DFT results

## SrLaTi2O6 (I-42m)
r²SCAN+U results
magnetic moment per atom: 0.10 μ_B/atom

## orthorhombic Rh3SbTe5 (P2_12_12_1, No. 19)
r²SCAN+rVV10 results
magnetic moment per atom: 0.00 μ_B/atom